DFT results

r2SCAN+rVV10 run on CHN5O3 (space group Cc) finished: specific heat cv at 298 K = 0.899 J g⁻¹ K⁻¹
r2SCAN+rVV10 run on ordered W0.5Mo0.5Te2 (space group P-6m2) finished: nearest-neighbour bond length d(Mo–Te) = 2.72 Å, nearest-neighbour bond length d(W–Te) = 2.72 Å
r2SCAN+rVV10 run on ScCd3InO6 (space group R3m), point defect Au_Cd (site 2 of 3), 1 in 12 finished: substitutional energy = 3.68 eV
r²SCAN run on Pd12Cu3Ga (space group P4/mmm) finished: unscreened Drude plasma frequency ħω_p = 5.29 eV, minimum principal-axis bare plasma energy ħω_p,min = 5.18 eV, −Re(ε)/Im(ε) at a wavelength of 633 nm = 0.72, solar absorptance at zero transmittance = 28 %, light transmittance τv of a 10 nm layer = 25 %, spectral width of the hyperbolic regime = 0.00 eV